Calculated properties

crystal  space group  functional  result
PbGa12O19  P63/mmc  r²SCAN  ab-plane effective electron mass 0.33 m_0; effective electron mass in the c direction 0.61 m_0
Na4YPu3S8  R-3m  r²SCAN  ab-plane effective electron mass 5.9 m_0
ordered Ba0.5Ca0.5As  P-62m  r²SCAN+rVV10  ab-plane effective electron mass 4.3 m_0; effective electron mass in the c direction 0.10 m_0
InZnNaCl6  P-31c  r²SCAN+rVV10  ab-plane effective electron mass 0.58 m_0; effective electron mass in the c direction 0.68 m_0
orthorhombic CoTmO3  -  r²SCAN+U  effective mass of electrons along the crystallographic a axis 1.0 m_0; effective electron mass in the c direction 1.0 m_0; electron effective mass along b 20 m_0
Ag10Ge3S11  P-1  r²SCAN  m_e* (33° from [1−11]) 0.22 m_0; electron effective mass m_e* at 20° from the (001) normal 0.25 m_0; m_e* (7° from [110]) 0.28 m_0
GaAuS2  I-42d  r²SCAN  ab-plane effective electron mass 0.11 m_0; effective electron mass in the c direction 0.081 m_0
W2ScAgO8  C2/c  r²SCAN  m_e* (10° from [101]) 1.8 m_0; electron effective mass along b 2.1 m_0; m_e* (26° from [10−1]) 3.7 m_0
Na2TlMnO4  P2/m  r²SCAN+U  electron effective mass along b 1.1 m_0; electron mass 4° off the c-axis 1.4 m_0; electron effective mass m* along a direction tilted 4° from the reciprocal axis a* 5.7 m_0
C6H18MgN4O12S2  P-1  r²SCAN+rVV10  electron mass 8° off the c-axis 3.8 m_0; electron effective mass m* along a direction tilted 12° from the reciprocal axis a* 7.7 m_0
GaSr3P3  Cmce  r²SCAN+rVV10  effective electron mass in the c direction 0.45 m_0; electron effective mass along b 0.58 m_0; effective mass of electrons along the crystallographic a axis 0.70 m_0
CdLaRbSe3  Cmcm  r²SCAN+rVV10  effective mass of electrons along the crystallographic a axis 0.24 m_0; effective electron mass in the c direction 0.28 m_0; electron effective mass along b 0.40 m_0
C2H5CdN3O5S  P-1  r²SCAN+rVV10  conduction-band effective mass 17° off the ac-plane normal 7.5 m_0; electron mass 19° off the c-axis 12 m_0; electron effective mass at 13° from the a axis 35 m_0
SrBaSi4O4N4  P1  r²SCAN  m_e* at 5° from b 0.79 m_0; electron effective mass m* along a direction tilted 12° from the reciprocal axis a* 1.7 m_0; electron effective mass m_e* at 3° from the (001) normal 2.3 m_0
LiAm(CO3)2  C2/c  r²SCAN  electron mass 5° off the c-axis 9.5 m_0; electron effective mass m* along a direction tilted 5° from the reciprocal axis a* 36 m_0; electron effective mass along b 36 m_0
Ba2Ge  Pnma  r²SCAN  electron effective mass along b 0.23 m_0; effective mass of electrons along the crystallographic a axis 0.31 m_0; effective electron mass in the c direction 0.75 m_0
Pu3PbTl2O12  C2  r²SCAN  electron effective mass along b 3.8 m_0
β-K2SO4-type MoRb2O4  -  r²SCAN  effective mass of electrons along the crystallographic a axis 7.1 m_0; electron effective mass along b 12 m_0; effective electron mass in the c direction 14 m_0
YCrP2O8  P-3m1  r²SCAN+U  ab-plane effective electron mass 4.9 m_0; effective electron mass in the c direction 41 m_0
RbInSe2O6  Pnma  r²SCAN  electron effective mass along b 0.41 m_0; effective mass of electrons along the crystallographic a axis 0.47 m_0; effective electron mass in the c direction 0.72 m_0
Pb2Mg2RbCs3  Pm  r²SCAN  electron effective mass along b 0.14 m_0; effective mass of electrons along the crystallographic a axis 0.16 m_0; effective electron mass along c* 0.19 m_0
CrBa3N4  Pbca  r²SCAN  effective mass of electrons along the crystallographic a axis 0.77 m_0; effective electron mass in the c direction 0.91 m_0; electron effective mass along b 3.8 m_0
Tc2Dy5O12  C2/m  r²SCAN  electron effective mass along b 14 m_0; electron effective mass at 6° from the a axis 20 m_0; electron effective mass m_e* at 6° from the (001) normal 33 m_0
SrCu4TiO17P4  P42_12  r²SCAN  ab-plane effective electron mass 8.4 m_0; effective electron mass in the c direction 42 m_0